Calculated properties

PBEsol+DMFT gives IrRuMgGe (F-43m) an electronic specific heat coefficient of 3.012 mJ/(mol K²). PBEsol+DMFT predicts that the (100) surface of SrRuPF (P4/nmm) (6.0 Å film) has an electronic specific heat coefficient of 6.040 mJ/(mol K²). r2SCAN predicts that Zn3Au2Cu6 (P-1) has a ΔE_hull of 92 meV per atom, a cohesive energy of the solid of 3.17 eV per atom, an electronic DOS g(E_F) of 0.34 per eV per atom, an unrenormalised electronic heat capacity coefficient of 8.8 mJ/(mol K²), a ρ of 10.8 g cm⁻³ and an energy of formation including the spin-orbit interaction of -0.030 eV per atom. PBEsol+DMFT predicts that In2Co2Ir2ZrHf (P-4m2) has an electronic specific heat coefficient of 46.288 mJ/(mol K²). r2SCAN+rVV10 gives Ca2P (Fm-3m) a ΔE_hull of 56 meV per atom, a cohesive energy of the solid of 3.74 eV per atom, an electronic DOS g(E_F) of 0.37 per eV per atom, an unrenormalised electronic heat capacity coefficient of 2.61 mJ/(mol K²) and a ρ of 2.36 g cm⁻³. r2SCAN predicts that SnPt5 (R32) has a ΔE_hull of 69 meV per atom, a cohesive energy of the solid of 5.47 eV per atom, an electronic DOS g(E_F) of 0.69 per eV per atom, an unrenormalised electronic heat capacity coefficient of 9.72 mJ/(mol K²), a ρ of 18.91 g cm⁻³ and an energy of formation including the spin-orbit interaction of -0.165 eV per atom. r2SCAN predicts that Ru3TaZr2 (Cmmm) has a ΔE_hull of 30 meV per atom, a cohesive energy of the solid of 6.96 eV per atom, an electronic DOS g(E_F) of 0.54 per eV per atom, an unrenormalised electronic heat capacity coefficient of 7.56 mJ/(mol K²), a ρ of 11.04 g cm⁻³ and an energy of formation including the spin-orbit interaction of -0.596 eV per atom. PBEsol+DMFT gives HfTa2Fe3 (P4/mmm) (on the lattice of NbTa2Fe3) an electronic specific heat coefficient of 38.844 mJ/(mol K²). r2SCAN+rVV10 predicts that amorphous Sn0.37In0.27Si0.22Ga0.14O1.79 (remark: a learned potential made the glass) has a S_vib(300 K) of 2.29 k_B per atom and a zero-point vibrational energy of 75.5 meV per atom. r2SCAN gives AlIn2Mg6 (P-62m) a ΔE_hull of 11 meV per atom, a cohesive energy of the solid of 2.16 eV per atom, an electronic DOS g(E_F) of 0.31 per eV per atom, an unrenormalised electronic heat capacity coefficient of 6.57 mJ/(mol K²) and a ρ of 3.40 g cm⁻³. r2SCAN predicts that Ir3Rh3Zr2 (Pmmm) has a ΔE_hull of 0.0 meV per atom, a cohesive energy of the solid of 6.91 eV per atom, an electronic DOS g(E_F) of 0.70 per eV per atom, an unrenormalised electronic heat capacity coefficient of 13.12 mJ/(mol K²), a ρ of 14.46 g cm⁻³ and an energy of formation including the spin-orbit interaction of -0.770 eV per atom. r2SCAN+U gives MnBa2O4 (I4/mmm) an entropy of lattice vibrations at 50 K of 11.9 J/(mol K), an entropy of lattice vibrations at 100 K of 45.5 J/(mol K), an entropy of lattice vibrations at 200 K of 113.4 J/(mol K), an entropy of lattice vibrations at 298 K of 168.0 J/(mol K), an entropy of lattice vibrations at 600 K of 278.6 J/(mol K) and an entropy of lattice vibrations at 1000 K of 365.4 J/(mol K).